Calculated properties

Within r²SCAN+D3(BJ), the tantalum tungsten niobium sulfide TaWNb2S8 (space group P3m1, #156) is found to have a ΔH_f of -1.2 eV/atom.
Within HSE06, Li2HfO3 (space group C2/c) is found to have a calculated minimum direct band gap of 6.10 eV.
the cadmium zinc mercury sulfide Cd4ZnHgS6 (space group P1, #1) was studied in SevenNet-0+D3(BJ) (machine-learned potential), where its isotropic shear modulus μ (Hill approximation) equals 14.35 GPa, its isotropic Young's modulus in the Voigt–Reuss–Hill (VRH) scheme equals 39.89 GPa, its Poisson's ratio (Hill) equals 0.390, its polycrystalline longitudinal sound velocity equals 3.924 km s⁻¹, its S-wave velocity of the polycrystalline material equals 1.669 km s⁻¹ and its elastic Debye temperature θ_D equals 193.7 K.
the tin mercury sulfide SnHgS2 (space group R3m, #160) was studied in optB88-vdW, where its volume per atom equals 27 Å³/atom.
Within HSE06, CuBO2 (space group C2/m, #12) is found to have a lowest ω_opt(Γ) (< 0 if imaginary) of 115.7 cm⁻¹.
Within r²SCAN with spin–orbit coupling, RbH2AsO3Se (space group Cm, #8) is found to have an energy separation of the spin-split valence bands of 29 meV, a valence-band spin-splitting constant of 0.19 eV Å, a CB spin splitting of 0.00 meV and a spin-splitting coefficient α for conduction electrons of 0.11 eV Å.
Within r²SCAN+rVV10 shifted to the HSE06 gap, C8H4BrNO3 (space group Pna2_1, #33) is found to have a refractive index n along [100] at λ = 589 nm of 1.94, a refractive index along the b axis at 589 nm of 1.93 and a refractive index for 589 nm light polarised parallel to the c-axis of 1.93.
Within HSE06, the Li-Rh-Mg compound LiRh2Mg (space group Fm-3m, #225) is found to have a volume per atom of 14 Å³/atom.
Within LDA, BaCdAsF (space group P4/nmm, #129) (-0.75% uniaxial strain along [001]) is found to have a harmonic average of the effective mass of holes over crystal directions of 0.340 m_0, a strain energy E_s of 0.169 meV per atom and a σ (uniaxial, tension positive) of -0.336 GPa.
the calcium hafnium nitride Ca2HfN2 (space group R-3m, #166) was studied in r²SCAN+rVV10, where its smallest principal plasma frequency ħω_p equals 1.39 eV, its principal plasma energy ratio ħω_p,mid/ħω_p,max equals 1, its planar-surface α_s equals 54 %, its daylight transmittance at a film thickness of 10 nm equals 64 %, its plasmonic FOM (−Re ε/Im ε) at 1064 nm equals 0.95 and its R at 1064 nm equals 63 %.
Within WC, the Hf-Pd-Sn compound HfPd2Sn (space group Fm-3m, #225) (on the lattice of LiPd2Sn) is found to have a density of electronic states g(E) within roughly 0.2 eV on either side of the Fermi level of 0.375 states/eV per atom and a Fermi-surface average of v_F of 5.359 10⁵ m/s.
The (100) surface of Sr2Cu2CoO2S2 (space group I4/mmm) (5.7 Å film) was studied in PBEsol, where its magnetic moment per atom equals 0.3 μB/atom.
Within r²SCAN+rVV10 shifted to the HSE06 gap, ordered Cs0.6Rb0.4Br (space group C2/m, #12) is found to have a long-wavelength refractive index of 1.62, an optical permittivity ε_opt of 2.61, a RI at 589 nm of 1.64, a long-wavelength birefringence of 0.001, a 589 nm birefringence of 0.001 and a ν_d of 38.
amorphous Hf18.18N18.18O45.45Si18.18 was studied in r²SCAN+rVV10 (remark: a learned potential made the glass), where its k_min(300 K) in the Cahill-Pohl model equals 0.96 W/(m K), its high-T Cahill-Watson-Pohl minimum thermal conductivity equals 1.1 W/(m K), its longitudinal sound velocity v_l equals 5.08 km s⁻¹ and its transverse elastic wave velocity equals 2.76 km s⁻¹.
Within r²SCAN+rVV10, the lithium strontium uranium selenide Li3Sr2USe6 (space group C2/m, #12) is found to have a magnetic moment per atom of 0.0 μB/atom.
Within r²SCAN, InAl3N3As (space group P3m1, #156) is found to have a lowest ω_opt(Γ) (< 0 if imaginary) of 81.70 cm⁻¹.
Within r²SCAN+DMFT at 600 K, VO (space group Pm-3m) (double counting: following, bands: r2scan, kelvin: 600) is found to have a share of the density of states projected onto magnetic ions at the poorer gap edge in dynamical mean-field theory (0 if there is no gap or a wide band sets it) of 0.00 %.
Within r²SCAN, ScCu4Zn8 (space group I4/mmm) is found to have a V_zz(Sc) of 0.98 ×10²¹ V/m², a quadrupole asymmetry parameter for scandium of 0.00, a size of the Sc NMR quadrupolar coupling C_Q of 5.19 MHz, a maximum scandium nuclear quadrupole resonance (NQR) frequency of 1.11 MHz, a V_zz(Cu) of -2.17 ×10²¹ V/m² and a quadrupole asymmetry parameter for copper of 0.81.
Sulfur replacing fluorine in barium magnesium fluoride BaMgF4 (space group Cmc2_1, #36) (site 4a at 0 0.08 0.55) was studied in r²SCAN with HSE06 band edges (remark: further charges may be stable), where its unpaired-spin count for q = +3 equals 0.00, its unpaired-spin count for q = +2 equals 1, its unpaired-spin count for q = +1 equals 0.00, its unpaired-spin count for q = 0 equals 1 and its unpaired-spin count for q = -1 equals 0.00.
Ta2NbSiC4 (space group P3m1, #156) was studied in r²SCAN, where its bulk elastic modulus equals 213 GPa.
Within r²SCAN+rVV10, C10H7Cu3I2N2S (space group C2/m, #12) is found to have an energy above the ground-state hull of 227 meV per atom, an energy of cohesion of 4.87 eV/atom, a mass density of 3.21 g/cm^3 and a heat of formation with spin-orbit effects included of -0.012 eV/atom.
Hf2SnP (space group P63/mmc) was studied in r²SCAN, where its ΔH_f equals -0.9 eV/atom.
Within mBEEF, a (11-20) slab of Sc2SbSe (space group P-6m2, #187) (9.8 Å film) (remark: doubtful: it includes the strain energy of another functional's geometry) is found to have a surface energy of 0.9 J/m2.
Within HSE06, nitrogen replacing oxygen in devitrite (Na2Ca3Si6O16) (site 2i at 0.28 0.02 0.54) is found to have an E(0/1-) - E_VBM of 2.41 eV and an E_CBM - E(0/1-) of 3.68 eV.
Within r²SCAN, the strontium silicide SrSi (space group Cmcm, #63) is found to have a shear modulus of 34.5 GPa, an elastic modulus (E) of 82.5 GPa, a Poisson's ratio of 0.20, a mass density of 3.45 g/cm^3, a bulk modulus −V(∂P/∂V) of 44.5 GPa and a Ranganathan–Ostoja-Starzewski anisotropy index of 0.20. Measurements on SrSi (CrB type (CaSi isotype), Cmcm) find a density of 3.39 g/cm³ (single crystal).
TaAu2 (space group Immm) was studied in vdW-DF-cx, where its density of electronic states g(E) within roughly 0.2 eV on either side of the Fermi level equals 0.434 states/eV per atom and its Fermi-surface average of v_F equals 4.577 10⁵ m/s.
A neutral Pd vacancy in ScPd2Sb (space group Fm-3m) (Pd-rich) was studied in r²SCAN, where its formation energy E_f equals 0.2 eV.
the sodium strontium indium chloride NaSr2InCl8 (space group P2/m, #10) was studied in r²SCAN+rVV10, where its effective electron mass at 15° to the [101] direction equals 0.88 m_0, its conduction-band effective mass along b equals 1.1 m_0 and its effective electron mass at 13° to the [10−1] direction equals 1.1 m_0.
Within r²SCAN, Y3Pd3Ag2 (space group P63/mcm) is found to have an average Bader volume per Y atom of 17.2 Å³, an average Bader volume per Pd atom of 27.0 Å³ and an average Bader volume per Ag atom of 19.7 Å³.
Within r²SCAN with spin–orbit coupling, ScZn3P3 (space group P63/mmc) (remark: The undoped crystal's own electrons and holes change the coefficient by 10 μV/K or more up to 10¹⁹ per cm³ at 600 K and up to 10²⁰ at 900 K, and the second set's often at heavier doping and lower temperature too. Those values hang on the gap, and on giving electrons and holes the same relaxation time. r2SCAN usually makes a gap too narrow) is found to have a thermopower S (undoped, T = 300 K) of 96 uV/K and a thermopower S (undoped, T = 600 K) of 32 uV/K.
K4CdCl6 (space group R-3c) was studied in r²SCAN+rVV10, where its average Bader volume per K atom equals 20.9 Å³, its average Bader volume per Cd atom equals 15.5 Å³ and its average Bader volume per Cl atom equals 33.4 Å³.
Within r²SCAN+U, Na3Ni3AsO8 (space group P-1, #2) is found to have a paramagnetic Curie–Weiss temperature of 20 K.